DFT results

DFT (r2SCAN) gives Pt3PdSb2 [C2/m, monoclinic] an electrons per atom (filled shells, Sb 5p) of 3.2 and a band centre from the Fermi level (filled shells, Sb 5p) of -4.90 eV. r²SCAN+rVV10 predicts that Tl2TcI4Br2 [C2/m] has an electrons per atom (filled shells, Tl 6s) of 2.0, a band centre from the valence band top (filled shells, Tl 6s) of -4.14 eV, an electrons per atom (filled shells, Tl 6p) of 0.9, an electrons per atom (filled shells, Tc 4d) of 5.5, a band centre from the valence band top (filled shells, Tc 4d) of -2.85 eV and an electrons per atom (filled shells, I 5p) of 5.2. r²SCAN+rVV10 gives Rb3KI4 [P2/c] an electrons per atom (filled shells, Rb 4p) of 6.0, a band centre from the valence band top (filled shells, Rb 4p) of -9.37 eV, an electrons per atom (filled shells, K 3p) of 6.0, a band centre from the valence band top (filled shells, K 3p) of -12.29 eV, an electrons per atom (filled shells, I 5p) of 5.7 and a band centre from the valence band top (filled shells, I 5p) of -0.48 eV. r²SCAN+rVV10 gives PaK3Br6 [P21/c, monoclinic] an electrons per atom (filled shells, K 3p) of 5.8, a band centre from the valence band top (filled shells, K 3p) of -15.96 eV, an electrons per atom (filled shells, Pa 6d) of 1.4, a band centre from the valence band top (filled shells, Pa 6d) of -5.73 eV, an electrons per atom (filled shells, Pa 5f) of 2.3 and a band centre from the valence band top (filled shells, Pa 5f) of -0.36 eV. r²SCAN+U gives PtCuO4 [P21/c, monoclinic] an electrons per atom (filled shells, Cu 3d) of 9.0, a band centre from the Fermi level (filled shells, Cu 3d) of -4.77 eV, an electrons per atom (filled shells, Pt 5d) of 7.3, a band centre from the Fermi level (filled shells, Pt 5d) of -4.79 eV, an electrons per atom (filled shells, O 2p) of 4.8 and a band centre from the Fermi level (filled shells, O 2p) of -3.80 eV. DFT (r2SCAN) gives Pd6Sn2P [P-62m] an electrons per atom (filled shells, Pd 4d) of 9.3, a band centre from the Fermi level (filled shells, Pd 4d) of -3.68 eV, an electrons per atom (filled shells, Sn 5s) of 1.4, a band centre from the Fermi level (filled shells, Sn 5s) of -8.54 eV, an electrons per atom (filled shells, Sn 5p) of 2.6 and a band centre from the Fermi level (filled shells, Sn 5p) of -4.23 eV. r²SCAN+rVV10 predicts that Ga2CaBr8 [C2/m, monoclinic] has an electrons per atom (filled shells, Ga 4s) of 0.9, a band centre from the valence band top (filled shells, Ga 4s) of -7.00 eV, an electrons per atom (filled shells, Ga 4p) of 1.6, an electrons per atom (filled shells, Br 4p) of 5.4 and a band centre from the valence band top (filled shells, Br 4p) of -1.37 eV. r²SCAN+U predicts that RuCuLaBaO6 [I-4, tetragonal] has an electrons per atom (filled shells, Ba 5p) of 5.9, a band centre from the valence band top (filled shells, Ba 5p) of -10.79 eV, an electrons per atom (filled shells, La 5d) of 1.1, a band centre from the valence band top (filled shells, La 5d) of -3.37 eV, an electrons per atom (filled shells, La 4f) of 0.2 and a band centre from the valence band top (filled shells, La 4f) of -2.44 eV. r²SCAN+rVV10 predicts that Bi6LaCa [P4/mmm, tetragonal] has an electrons per atom (filled shells, La 5d) of 2.1, an electrons per atom (filled shells, La 4f) of 0.2, a band centre from the Fermi level (filled shells, La 4f) of -1.12 eV, an electrons per atom (filled shells, Bi 6s) of 1.9, a band centre from the Fermi level (filled shells, Bi 6s) of -10.92 eV and an electrons per atom (filled shells, Bi 6p) of 3.3. DFT (r2SCAN) gives Pd12WMg3 [P4/mmm, tetragonal] an electrons per atom (filled shells, W 5d) of 4.7, a band centre from the Fermi level (filled shells, W 5d) of -3.53 eV, an electrons per atom (filled shells, Pd 4d) of 9.4 and a band centre from the Fermi level (filled shells, Pd 4d) of -2.80 eV. r²SCAN+rVV10 gives TiCs2Te3 [Cmcm, orthorhombic] an electrons per atom (filled shells, Cs 5p) of 6.0, a band centre from the valence band top (filled shells, Cs 5p) of -8.86 eV, an electrons per atom (filled shells, Ti 3d) of 2.7, a band centre from the valence band top (filled shells, Ti 3d) of -1.94 eV, an electrons per atom (filled shells, Te 5s) of 1.8 and a band centre from the valence band top (filled shells, Te 5s) of -10.47 eV. DFT (r2SCAN) gives Ni14RhGe [Amm2] an electrons per atom (filled shells, Ni 3d) of 8.8, a band centre from the Fermi level (filled shells, Ni 3d) of -2.28 eV, an electrons per atom (filled shells, Rh 4d) of 8.4, a band centre from the Fermi level (filled shells, Rh 4d) of -3.32 eV, an electrons per atom (filled shells, Ge 4s) of 1.5 and a band centre from the Fermi level (filled shells, Ge 4s) of -10.14 eV. r²SCAN+rVV10 predicts that C9H4BrNS3 [C2/c, monoclinic] has an electrons per atom (filled shells, S 3p) of 3.7, a band centre from the valence band top (filled shells, S 3p) of -4.26 eV, an electrons per atom (filled shells, Br 4p) of 4.9 and a band centre from the valence band top (filled shells, Br 4p) of -3.24 eV. DFT (r2SCAN) gives Zn11Ba [I41/amd, tetragonal] an electrons per atom (filled shells, Ba 5p) of 6.0, a band centre from the Fermi level (filled shells, Ba 5p) of -13.42 eV, an electrons per atom (filled shells, Zn 3d) of 10 and a band centre from the Fermi level (filled shells, Zn 3d) of -7.76 eV. r²SCAN+rVV10 predicts that GaBiTe [Pm, monoclinic] has an electrons per atom (filled shells, Ga 4p) of 1.9, an electrons per atom (filled shells, Te 5s) of 1.7, a band centre from the valence band top (filled shells, Te 5s) of -11.19 eV, an electrons per atom (filled shells, Te 5p) of 4.2 and a band centre from the valence band top (filled shells, Te 5p) of -2.78 eV. DFT (r2SCAN) gives Au2AgMn [I-4m2, tetragonal] an electrons per atom (filled shells, Mn 3d) of 5.4, a band centre from the Fermi level (filled shells, Mn 3d) of -3.64 eV, an electrons per atom (filled shells, Ag 4d) of 9.8, a band centre from the Fermi level (filled shells, Ag 4d) of -5.00 eV, an electrons per atom (filled shells, Au 5d) of 9.7 and a band centre from the Fermi level (filled shells, Au 5d) of -4.75 eV. r²SCAN+U gives PuRb2Br6 [P21/c, monoclinic] an electrons per atom (filled shells, Rb 4p) of 6.0, a band centre from the valence band top (filled shells, Rb 4p) of -9.24 eV, an electrons per atom (filled shells, Pu 6d) of 2.3, an electrons per atom (filled shells, Pu 5f) of 4.9, a band centre from the valence band top (filled shells, Pu 5f) of -1.64 eV and an electrons per atom (filled shells, Br 4p) of 5.4. DFT (r2SCAN) predicts that YCmO4 [R-3m, rhombohedral] has an electrons per atom (filled shells, O 2p) of 4.7 and a band centre from the Fermi level (filled shells, O 2p) of -2.47 eV. r²SCAN+rVV10 gives TiGaBa2S5 [Cmc21, orthorhombic] an electrons per atom (filled shells, Ba 5p) of 6.0, a band centre from the valence band top (filled shells, Ba 5p) of -13.21 eV, an electrons per atom (filled shells, Ga 4s) of 1.0, a band centre from the valence band top (filled shells, Ga 4s) of -8.96 eV, an electrons per atom (filled shells, Ga 4p) of 1.7 and an electrons per atom (filled shells, Ti 3d) of 2.6. DFT (r2SCAN) predicts that SrSbTeO6 [P-31c, trigonal] has an electrons per atom (filled shells, Te 5p) of 1.5, a band centre from the valence band top (filled shells, Te 5p) of -7.27 eV, an electrons per atom (filled shells, O 2p) of 4.9 and a band centre from the valence band top (filled shells, O 2p) of -4.65 eV. r²SCAN+U predicts that Ce3UO8 [R-3m] has an electrons per atom (filled shells, Ce 5d) of 1.3, a band centre from the Fermi level (filled shells, Ce 5d) of -4.67 eV, an electrons per atom (filled shells, Ce 4f) of 0.9, a band centre from the Fermi level (filled shells, Ce 4f) of -2.13 eV, an electrons per atom (filled shells, U 6d) of 1.5 and a band centre from the Fermi level (filled shells, U 6d) of -5.47 eV. r²SCAN+U gives Mn4Be3Si3O12S [P-43n, cubic] an electrons per atom (filled shells, S 3p) of 5.2 and a band centre from the valence band top (filled shells, S 3p) of -1.81 eV. DFT (r2SCAN) gives Al2Ir2NiCrV2 [P-4m2, tetragonal] an electrons per atom (filled shells, V 3d) of 3.8, a band centre from the Fermi level (filled shells, V 3d) of -2.69 eV, an electrons per atom (filled shells, Cr 3d) of 5.3, a band centre from the Fermi level (filled shells, Cr 3d) of -2.11 eV, an electrons per atom (filled shells, Ni 3d) of 8.8 and a band centre from the Fermi level (filled shells, Ni 3d) of -2.54 eV. DFT (r2SCAN) predicts that AlFeU [Amm2, orthorhombic] has an electrons per atom (filled shells, Al 3p) of 2.0 and a band centre from the Fermi level (filled shells, Al 3p) of -2.76 eV.